DFT results

- cadmium mercury sulfide CdHgS2 [No. 4]: HSE06 volume of the unit cell (16 atoms) 411.8 Å³
- intermetallic ScRuGa [No. 189]: WC unit cell volume (Z = 3) 143.7 Å³
- Cs4Rb3NaH8 [R-3m]: r2SCAN+rVV10 volume of the unit cell (hexagonal axes, 48 atoms) 1293 Å³, volume per atom 26.94 Å³
- Na4AuH3 [Fmmm]: GGA-PBEsol cell volume 1124 Å³, number of atoms in the cell 64, volume per atom 17.55 Å³
- InGa5B2As8 [R3m]: GFN1-xTB (tight binding) unit cell volume (hexagonal axes, 48 atoms) 1024 Å³, volume per atom 21.33 Å³
- C10H6As4Se4 [No. 69]: SCAN+rVV10 unit cell volume (Z = 4) 1649 Å³, volume per atom 17.17 Å³
- cesium thorium iodide Cs2ThI6 [No. 164]: GGA-PBE unit cell volume (9 atoms) 470.9 Å³, volume per atom 52.32 Å³
- intermetallic AuAgIn [No. 194]: GGA-PBEsol cell volume V 110.5 Å³, number of atoms in the cell 6
- antimony sulfide [No. 12]: PBE+D3(BJ) unit-cell volume (20 atoms) 476.4 Å³
- K2BrI [No. 166]: PET-OMAD-S (machine-learned potential) cell volume (hexagonal axes) 465.8 Å³, number of formula units Z 3, volume per atom 38.82 Å³
- Li3Ba5Ag2Te5F5 [No. 13]: HSE06 volume of the conventional unit cell 997.2 Å³, number of atoms in the cell 40
- Cu2AgSb [P4/mmm]: PET-OMat-S (machine-learned potential) volume of the unit cell (Z = 1) 65.98 Å³
- lithium thiophosphate [No. 121]: CHGNet 0.3.0 (machine-learned potential) (remark: doubtful: it relaxed to a cell whose proportions differ from the given one's by over 8%) unit-cell volume (16 atoms) 318.0 Å³
- lanthanum zinc silicide LaZnSi [No. 109]: GGA-PBEsol unit cell volume 259.9 Å³, number of formula units Z 4
- zirconium ruthenium boride Zr2RuB [No. 194]: PET-MAD-S 1.6 (machine-learned potential) volume of the conventional unit cell (8 atoms) 132.6 Å³
- magnesium gallium oxide Mg5Ga6O14 [No. 51]: r²SCAN unit cell volume 507.0 Å³, number of formula units Z 2